Computed values

## cubic nickel disilicide (Fm-3m, cubic)
r2SCAN meta-GGA results
unit cell volume (12 atoms): 156.4 Å³
volume per atom: 13.03 Å³

## trigonal Ga8Te4Se3S (P3m1, trigonal)
PET-OMat-S+D3(BJ) (machine-learned potential) results
volume of the unit cell: 427.5 Å³
number of atoms in the cell: 16
volume per atom: 26.72 Å³

## monoclinic Hg4GeS6 (Cc, monoclinic)
PET-OMAD-S+D3(BJ) (machine-learned potential) results
volume of the conventional unit cell (Z = 4): 981.0 Å³
volume per atom: 22.29 Å³

## rhombohedral SnIn2S2Te2 (R3m, rhombohedral)
rVV10 results
conventional cell volume (hexagonal axes, 21 atoms): 590.1 Å³